Q: What does r²SCAN give for BaCuSi₂P₃ (No. 11)?
A: The elastic constant (C11) is 65.3 GPa, the elastic constant (C12) is 16.0 GPa, the elastic constant (C13) is 31.4 GPa, the elastic constant (C22) is 137 GPa, the elastic constant (C23) is 20.6 GPa and the elastic constant (C33) is 54.0 GPa.

Q: What does r2SCAN+U give for MgMn4O8 (R-3m)?
A: The elastic constant (C11) is 285 GPa, the elastic constant (C12) is 79.3 GPa, the elastic constant (C13) is 45.5 GPa, the elastic constant (C33) is 128 GPa, the elastic constant (C44) is 46.4 GPa and the elastic constant (C14) is -1.0 GPa.

Q: What does r2SCAN+rVV10 give for Ba₆BiSb₂P (No. 14)?
A: The elastic constant (C44) is 10.4 GPa, the elastic constant (C55) is 4.9 GPa, the elastic constant (C66) is 12.8 GPa, the elastic constant (C15) is -0.6 GPa, the elastic constant (C25) is -2.3 GPa and the elastic constant (C35) is 1.6 GPa.

Q: What does r2SCAN+U give for Y₂MgVO₆ (No. 12)?
A: The elastic constant (C44) is 49.2 GPa, the elastic constant (C55) is 103 GPa, the elastic constant (C66) is 71.5 GPa, the elastic constant (C15) is -32.6 GPa, the elastic constant (C25) is -20.0 GPa and the elastic constant (C35) is -32.1 GPa.

Task: estimate the r²SCAN result for DyCdGa (No. 189).
Answer: elastic constant (C11) 144 GPa, elastic constant (C12) 37.8 GPa, elastic constant (C13) 48.7 GPa, elastic constant (C33) 131 GPa and elastic constant (C44) 66.1 GPa

Task: estimate the r²SCAN result for LuNiSi₂ (No. 63).
Answer: elastic constant (C44) 89.3 GPa, elastic constant (C55) 77.7 GPa and elastic constant (C66) 75.0 GPa

Task: estimate the r2SCAN+rVV10 result for Y₃C (No. 71).
Answer: elastic constant (C44) 48.2 GPa, elastic constant (C55) 16.0 GPa and elastic constant (C66) 48.2 GPa

Q: What does r²SCAN give for LiAsF₆ (No. 148)?
A: The elastic constant (C11) is 42.1 GPa, the elastic constant (C12) is -1.3 GPa, the elastic constant (C13) is 17.1 GPa, the elastic constant (C33) is 68.4 GPa, the elastic constant (C44) is 26.4 GPa and the elastic constant (C14) is -6.5 GPa.

Task: estimate the r²SCAN result for Ta2Rh3Pt3 (Pmmm).
Answer: elastic constant (C44) 170 GPa, elastic constant (C55) 171 GPa and elastic constant (C66) 167 GPa

Q: What does r²SCAN give for Fe2Pt (Immm)?
A: The elastic constant (C44) is 98.9 GPa, the elastic constant (C55) is 80.0 GPa and the elastic constant (C66) is 104 GPa.

Task: estimate the r²SCAN result for Ca₂RhIrO₆ (No. 12).
Answer: elastic constant (C46) 9.9 GPa

Task: estimate the r²SCAN result for AgNbS₃ (No. 63).
Answer: elastic constant (C44) 49.9 GPa, elastic constant (C55) 54.5 GPa and elastic constant (C66) 8.6 GPa